Calculated properties

Crystal & Space group & Case & Theory & Result \\
\hline
Cs3CdMn2Cl9 & P-3m1 & - & r2SCAN+U+rVV10 & electron density of states mass 0.37 m_e; effective density of conduction states at 300 K 5.7e+18 per cm³; distance to the next conduction band of its spin 1.33 eV; hole mass 4.0 m_e; hole density of states mass 12 m_e; effective density of valence states at 300 K 9.9e+20 per cm³ \\
Cl5 H2 In1 & P1, No. 1 & on the lattice of H2GaCl5 & r2SCAN+D3(BJ) & mean distance to the nearest neighbour 1.768 Å; mean distance from the In site to its 4 nearest neighbours 2.398 Å \\